First-principles data

Calculations on Al4Ag9Mg2 (P-3m1) with r2SCAN meta-GGA yield a wavelength at the reflectance minimum of 650 nm and a R_min at the reflectivity dip of 60 %.
Calculations on Au2Pd5La4 (P2/m) with r2SCAN meta-GGA yield a wavelength at the reflectance minimum of 540 nm and a R_min at the reflectivity dip of 40 %.
Calculations on ThGeS (I4/mmm) with r2SCAN meta-GGA yield a wavelength at the reflectance minimum of 470 nm and a R_min at the reflectivity dip of 37 %.
With r2SCAN meta-GGA, we obtain for Ga2ZnIr4Mg (P4/mmm) a wavelength at the reflectance minimum of 700 nm and a R_min at the reflectivity dip of 39 %.
With r2SCAN+U, we obtain for hollandite Cr4RbO8 a wavelength at the reflectance minimum of 650 nm and a R_min at the reflectivity dip of 6 %.
With r2SCAN meta-GGA, we obtain for Y2PdGe (Amm2) a wavelength at the reflectance minimum of 670 nm and a R_min at the reflectivity dip of 45 %.
With r2SCAN meta-GGA, we obtain for GaRhCoFe (F-43m) a wavelength at the reflectance minimum of 450 nm and a R_min at the reflectivity dip of 51 %.
Calculations on IrRhTi4 (C2/m) with r2SCAN meta-GGA yield a wavelength at the reflectance minimum of 700 nm and a R_min at the reflectivity dip of 57 %.
With r2SCAN meta-GGA, we obtain for Ni2HfSc (Fm-3m) a wavelength at the reflectance minimum of 650 nm and a R_min at the reflectivity dip of 35 %.
Calculations on Ni2ScSi2 (P4/nmm) with r2SCAN meta-GGA yield a wavelength at the reflectance minimum of 550 nm and a R_min at the reflectivity dip of 42 %.
Calculations on Ga4PtMg (Cmcm) with r2SCAN meta-GGA yield a wavelength at the reflectance minimum of 660 nm and a R_min at the reflectivity dip of 66 %.
Calculations on Y3Si2 (P4/mbm) with r2SCAN meta-GGA yield a wavelength at the reflectance minimum of 690 nm and a R_min at the reflectivity dip of 43 %.
Calculations on Hf5Sc3P8 (R-3m) with r2SCAN meta-GGA yield a wavelength at the reflectance minimum of 630 nm and a R_min at the reflectivity dip of 31 %.
Calculations on CoFe4V (P4/mmm) with r2SCAN meta-GGA yield a wavelength at the reflectance minimum of 470 nm and a R_min at the reflectivity dip of 52 %.
Calculations on AlNb2Ti6 (C2/m) with r2SCAN meta-GGA yield a wavelength at the reflectance minimum of 400 nm and a R_min at the reflectivity dip of 53 %.
With r2SCAN meta-GGA, we obtain for Ag4Mg5La (P4/mmm) a wavelength at the reflectance minimum of 560 nm and a R_min at the reflectivity dip of 74 %.